With r2SCAN0, we obtain for rock-salt CaSe [Fm3̄m] a cell volume of 209.0 Å³, a number of atoms in the cell of 8 and a volume per atom of 26.13 Å³.
With r2SCAN+rVV10, we obtain for As1 Ba2 [I4/mmm] a unit cell volume (Z = 4) of 480.2 Å³ and a volume per atom of 40.02 Å³.
With DFT-r2SCAN, we obtain for Au1 I2 K1 [C2/m] a conventional cell volume (Z = 2) of 438.8 Å³.
With PET-MAD-S 1.6+D3(BJ) (machine-learned potential), we obtain for As1 F1 Mo1 [R3m] a volume of the unit cell (hexagonal axes, Z = 3) of 146.1 Å³.
Calculations on orthorhombic Y₂W₃O₁₂ [Pbcn] with r2SCAN+U yield a volume of the conventional unit cell of 1436 Å³, a number of atoms in the cell of 68 and a volume per atom of 21.12 Å³.
With DFT-r2SCAN, we obtain for Ag2 Cu1 Mg3 Y3 [P6̄2m] a volume of the conventional unit cell (Z = 1) of 204.6 Å³.
With DFT-HSE06, we obtain for Ag1 Cs2 F6 Ni1 [P4/mmm] a conventional cell volume of 166.0 Å³ and a number of formula units Z of 1.
Calculations on Ti3 Zn1 [I4/mmm] with DFT-PBEsol yield a unit-cell volume of 124.3 Å³ and a number of formula units Z of 2.
Calculations on CH6N2O3 [Pbcn] with r2SCAN+rVV10 yield a volume of the conventional unit cell of 390.7 Å³, a number of atoms in the cell of 48 and a volume per atom of 8.140 Å³.
Calculations on Rb1 Sc1 Te2 [P6₃/mmc] with DFT-PBEsol yield a cell volume (Z = 2) of 262.9 Å³.
Calculations on Li2 S2 Sr1 [P3̄m1] with DFT-r2SCAN yield a volume of the unit cell (Z = 1) of 101.9 Å³.
With r2SCAN+rVV10, we obtain for C₄H₆AgF₆N₂Sb [P2₁/c] a volume of the unit cell of 480.4 Å³ and a number of atoms in the cell of 40.